First-principles data

MoZn2 in Fd-3m; r2SCAN; density 9.16 g cm⁻³; E$_{hull}$ (compound itself excluded from the hull) 48 meV atom⁻¹; atomization energy per atom 2.87 eV/atom; N(E$_F$) 0.32 per eV per atom
Mn5O8 in R-3m; r2SCAN; density 4.97 g cm⁻³; E$_{hull}$ (compound itself excluded from the hull) 9 meV atom⁻¹; vs experiment: Mn5O8 (phase not stated): density 4.85 g/cm³ (293 K)